First-principles data

HfMn2(10-10) (P63/mmc), terminated by Mn over 2 Hf | r2SCAN | electron work function 3.95 eV
RhNi3Cu4 (I4/mmm), at 20 GPa | r2SCAN | ΔV/V0 -8.020 %
zirconium monosulfide (P63/mmc) | r2SCAN | unscreened free-electron (Drude) plasma energy 3.76 eV | energy of the lowest-lying plasmon 20.32 eV | plasmonic quality factor −ε1/ε2 at 633 nm 0.14 | solar absorptance at zero transmittance 44 % | visible light transmittance of a 10 nm film 27 % | spectral extent of optical hyperbolicity 0.00 eV
Cs2B6H6 (Fm-3m) | r2SCAN | average electron effective mass 0.71 mₑ
Na2SnSeTe (P21/m) | r2SCAN | 589 nm refractive index 2.276 | imaginary refractive index (589 nm) 0.955 | 193 nm refractive index 1.537 | imaginary refractive index (193 nm) 1.651
Na3Sr3Sb2Bi, slab model of the (10-10) surface, thickness t ≈ 14 Å (ordered-cell indices) | PBEsol | electron affinity 2.42 eV
L12 VIr3(311), 4.6 Å slab | LDA | near-Fermi-level density of states (DOS, window half-width ≈ 0.2 eV) 1.087 states/eV per atom
Mg2Co3Ge (R-3m) | r2SCAN | minimum cobalt–germanium bond distance d_min 2.44 Å | minimum magnesium–cobalt bond distance d_min 2.85 Å
Pb4AsP3 (R-3) | AMSET without the carriers' screening of phonons (r2SCAN's bands fitted to HSE06's, with spin-orbit coupling) | S (AMSET, p = 10¹⁹ cm⁻³, T = 600 K) 503 μV/K | Fröhlich scattering rate for holes in the pristine material at 600 K 40.2 per ps
ReSi (P213) | B3LYP | a-axis lattice constant 4.820 Å [experiment: a = 4.775 Å (FeSi type)]
YFeCrO5 (P21/c) | r2SCAN+U | calculated band gap 0.43 eV
Bi3O2Se3 (I4/mmm) | r2SCAN with spin–orbit coupling (remark: The undoped crystal's own electrons and holes change the coefficient by 10 μV/K or more up to 10¹⁹ per cm³ at 300 K, up to 10²⁰ at 600 K and up to 10²⁰ at 900 K, and the second set's often at heavier doping and lower temperature too. Those values, of which some even have their sign reversed, hang on the gap, and on giving electrons and holes the same relaxation time. r2SCAN usually makes a gap too narrow) | intrinsic S at room temperature -247 μV/K | intrinsic S at 600 K -142 μV/K | intrinsic S at 900 K -106 μV/K
NaPbBiBr6 (P-31c) | r2SCAN+rVV10 | calculated min. direct gap 3.09 eV | calculated energy gap including spin-orbit interaction 2.27 eV
SrMg (Pm-3m) | r2SCAN | avg. Bader vol. (Sr) 25.7 Å3 | avg. Bader vol. (Mg) 48.2 Å3
LaPtGa6 (P4/mmm) | r2SCAN | stiffness matrix element C11 144 GPa | stiffness matrix element C12 60.0 GPa | stiffness matrix element C13 73.1 GPa | stiffness matrix element C33 147 GPa | stiffness matrix element C44 37.3 GPa | stiffness matrix element C66 27.7 GPa
Sc6Ru3Pd2 (Immm) | LDA | calculated band gap 0.00 eV
TaTe2Cl6 (P-1) | r2SCAN+rVV10 | occupied Cl 3p band center relative to the valence band maximum -2.32 eV
Mg2Co2Ge (P4/mbm) | r2SCAN | N_3d(EF) of Co in states/(eV·Co atom) 1.40 | N_4s(EF) of Ge in states/(eV·Ge atom) 0.052 | N_4p(EF) of Ge in states/(eV·Ge atom) 0.42
Sc2PSe (R-3m) | r2SCAN | L* 59 | CIE 1976 a* coordinate 0.00 | colour coordinate b* -6 | C*ab 6
ordered Sr1.5Ca1.5Ru2O7 (P1) | r2SCAN | avg. Bader vol. (Sr) 15.4 Å3 | avg. Bader vol. (Ca) 12.1 Å3 | avg. Bader vol. (Ru) 10.4 Å3 | avg. Bader vol. (O) 12.7 Å3
NbPd12Cu3 (P4/mmm) | r2SCAN | spectral extent of optical hyperbolicity 0.00 eV | average interband ε₂ between 800 and 2500 nm 71
Ca6O5F (C2/m) | r2SCAN | shear modulus μ 72.5 GPa | E 176 GPa | ν 0.22 | density ρ 3.39 g/cm³ | bulk modulus 104 GPa | universal anisotropy 0.06
Mg2ZnN2 (I4/mmm), +2% uniaxial strain along [100] | HSE06 | calculated min. direct gap 1.357 eV
ordered ZrNi2In0.5Ga0.5 (P-3m1) | r2SCAN | ΔHf -0.50 eV atom⁻¹